First-principles data

| compound | space group | functional | remark | result |
|---|---|---|---|---|
| In2Ga2P3As | R3m | PET-OMAD-S (machine-learned potential) | - | cell volume V (hexagonal axes) 561.4 Å³; number of formula units Z 3; volume per atom 23.39 Å³ |
| InAl2Ga2As5 | Imm2 | r²SCAN+SOC | - | cell volume V 476.6 Å³; number of atoms in the cell 20; volume per atom 23.83 Å³ |
| Ca2MnO4 | I4/mmm | PBEsol | not the ground state | cell volume V 158.9 Å³; number of formula units Z 2 |
| BaHgS2 | Pmc21 | r²SCANh | - | cell volume V 453.9 Å³; number of atoms in the cell 16; volume per atom 28.37 Å³ |